Computed values

Formula; Space group; Functional; Unit-cell volume (Z = 2) [Å³]
Ba1 K2 O7 Ta2; I4/mmm, tetragonal; r²SCAN; 353.4